Calculated properties

r²SCAN+rVV10 predicts that InAsSe3S (P1) has a B of 21.9 GPa.
r²SCAN gives Bi2RhS4 (C2/m) a B of 33.2 GPa.